Formula	Symmetry	Method	Volume of the unit cell (Z = 2) [Å³]	Volume per atom [Å³]
C5 Si4 Ti1	Imm2	DFT (LDA)	213.3	10.66